Computed values

Compound	Symmetry	System	Theory	Remark	Result
YbAl2C2	P-3m1	-	HSE	-	computed band gap Eg 0.3 eV
Mn₃Ni₂Be₂₀Al₅	I4̄m2	-	r²SCAN	-	net magnetization 0.0 Bohr magnetons per atom
K2NiF4-type Sr₂HfO₄	-	chlorine dopant on an oxygen site (Cl_O), Wyckoff position 4e (0, 0, 0.16), at the chemical potential limit most favorable to the defect	r2SCAN with HSE06 band edges	The perfect crystal gains by a distortion that a defect or a carrier set off in another calculation, so it is probably unstable at 0 K, and these numbers are for the undistorted form	midgap formation energy -0.29 eV
LiScAgIn	F4̄3m	-	r²SCAN	-	mean atoms-in-molecules (AIM) charge on Li 0.84 e; mean atoms-in-molecules (AIM) charge on Sc 1.44 e; mean atoms-in-molecules (AIM) charge on Ag -1.43 e; mean atoms-in-molecules (AIM) charge on In -0.85 e
Co₃Si	P6₃/mmc	(101̄0) biaxial strain, ε = +3%	GGA-PBEsol	-	DOS within ~0.2 eV of EF 1.257 states/eV per atom; energy difference ΔE with respect to the unstrained lattice 28.01 meV per atom; direction-averaged in-plane stress σip (positive for tension) 13.94 GPa
HfSnS₃	Pnma	sulfur self-interstitial (Sᵢ), at the allowed chemical potentials that minimize its formation energy	r2SCAN+rVV10 with HSE06 band edges	further charges may be stable	formation energy at the VBM for charge state 0 1.89 eV; formation energy at the VBM for charge state -1 3.47 eV; formation energy at the VBM for charge state -2 4.45 eV
KIn₃As₂Se₂	P4̄m2	-	GGA-PBEsol	without LO-TO splitting	highest Γ-point phonon frequency 225 cm⁻¹
Ta₄MoS₈	P6₃/mmc	-	r²SCAN	-	minimum Ta–S interatomic distance 2.45 Å; minimum Mo–S interatomic distance 2.47 Å